Simulation summary

| compound | space group | method | result |
|---|---|---|---|
| CdLi2S4Sn | I-42m, tetragonal | HISS | conventional cell volume 358.1 Å³; number of formula units Z 2 |
| Mn2U | Cmcm, orthorhombic | LDA | conventional cell volume 319.9 Å³; number of atoms in the cell 24; volume per atom 13.33 Å³ |
| NpNSe | P4/nmm | r2SCAN | conventional cell volume (Z = 2) 102.8 Å³; volume per atom 17.13 Å³ |
| NbO6PbSr2 | P4/mmm, tetragonal | MACE-MPA-0 (machine-learned potential) | conventional cell volume 155.1 Å³; number of formula units Z 1 |